We ran r²SCAN+rVV10 on rock-salt yttrium monotelluride in Fm-3m, #225 and found that its orbital-resolved DOS at EF for Y 4d (eV⁻¹ per Y atom) is 0.93, its orbital-resolved DOS at EF for Te 5s (eV⁻¹ per Te atom) is 0.010 and its orbital-resolved DOS at EF for Te 5p (eV⁻¹ per Te atom) is 0.082.
When tetragonal Sr2CeTi2O7 in I4/mmm, #139 is calculated with r²SCAN+U, the orbital-resolved DOS at EF for Sr 4d (eV⁻¹ per Sr atom) is 0.008, the orbital-resolved DOS at EF for Ce 5d (eV⁻¹ per Ce atom) is 0.038, the orbital-resolved DOS at EF for Ce 4f (eV⁻¹ per Ce atom) is 1.95, the orbital-resolved DOS at EF for Ti 3d (eV⁻¹ per Ti atom) is 0.20 and the orbital-resolved DOS at EF for O 2p (eV⁻¹ per O atom) is 0.010.
When tetragonal ThFe4Al8 in I4/mmm, #139 is calculated with DFT-r2SCAN, the orbital-resolved DOS at EF for Th 6d (eV⁻¹ per Th atom) is 0.33, the orbital-resolved DOS at EF for Th 5f (eV⁻¹ per Th atom) is 0.27, the orbital-resolved DOS at EF for Fe 3d (eV⁻¹ per Fe atom) is 0.76 and the orbital-resolved DOS at EF for Al 3p (eV⁻¹ per Al atom) is 0.25.
When cubic Y3BBi in Pm-3m, #221 is calculated with r²SCAN+rVV10, the orbital-resolved DOS at EF for Y 4d (eV⁻¹ per Y atom) is 0.73, the orbital-resolved DOS at EF for B 2p (eV⁻¹ per B atom) is 0.15, the orbital-resolved DOS at EF for Bi 6s (eV⁻¹ per Bi atom) is 0.054 and the orbital-resolved DOS at EF for Bi 6p (eV⁻¹ per Bi atom) is 0.032.